Formula & System & Method & Remark & Lowest stable charge [e] \\
\hline
alpha-quartz SiO$_2$ & Sn$_{Si}$–Ge$_{Si}$ center & HSE06 hybrid DFT & the host may rearrange around Ge_Si–Sn_Si(-2); a lower state of Ge_Si–Sn_Si(-2) may be missing; shallow levels aren't counted & -2 \\